Calculated properties

| Crystal | Symmetry | Method | Result |
|---|---|---|---|
| MnFe3P4O16 | Pc, #7 | r2SCAN+U | conventional cell volume 550.6 Å³; number of formula units Z 2 |
| A15 GaMo3 | - | LDA | unit cell volume (Z = 2) 116.8 Å³; volume per atom 14.59 Å³ |